Calculated properties

- glassy Ge-Se-S-Si (33.1 at.% Se, 14.9 at.% S and 14 at.% Si, balance Ge): HSE (remark: a learned potential made the glass) calculated gap without tail states 1.994 eV
- ScPd (Pm-3m): r²SCAN spin polarisation of the current, negative for the minority spin 0.00 %, lowest plasma frequency of any direction 6.82 eV, highest plasma frequency of any direction 6.82 eV, resistivity times mean free path 7.8 10⁻¹⁶ Ω m², resistivity times mean free path, along the best axis 7.8 10⁻¹⁶ Ω m², resistivity times mean free path, along the worst axis 7.8 10⁻¹⁶ Ω m²
- SrGa<sub>2</sub>(P<sub>2</sub>O<sub>7</sub>)<sub>2</sub> (P-1): r²SCAN nearest neighbours (P–O) 1.50 Å, nearest neighbours (Ga–O) 1.91 Å, nearest neighbours (Sr–O) 2.47 Å
- FeNi3 (R-3m): r²SCAN unscreened plasma energy of free electrons 6.85 eV, least unscreened plasma energy over polarisations 5.94 eV, lowest plasmon 11.58 eV, plasmonic quality −ε1/ε2 at 633 nm 0.41, sunlight absorbed by an opaque piece 30 %, daylight through a 10 nm film 18 %
- Hf<sub>2</sub>Zr<sub>2</sub>SiC<sub>2</sub> (Cmcm): PET-MAD-S 1.6 (machine-learned potential) volume 15.7 Å³ per atom
- CaZn2 (P63/mmc): r²SCAN vibrational free energy (50 K) 24 meV/atom, vibrational free energy (100 K) 19 meV/atom, vibrational free energy (200 K) -4 meV/atom, vibrational free energy (298 K) -39 meV/atom, vibrational free energy (600 K) -188 meV/atom, vibrational free energy (1000 K) -447 meV/atom
- RhPt3 (Pm-3m), Pd substituting for Pt, 8.33% Pd: r²SCAN lattice constant a 3.904 Å, mean distance from the doped site to its 12 nearest neighbours 2.762 Å, change in volume per atom -0.190 %
- Ta<sub>2</sub>Cr<sub>2</sub>AlC<sub>3</sub> (P6<sub>3</sub>/mmc), biaxially strained by -1% in the (0001) plane: MGGAC density of states within about 0.4 eV of the Fermi level 0.213 states/eV per atom, spin polarisation near the Fermi level -0.71 %, largest spin moment on one atom 1.852 μB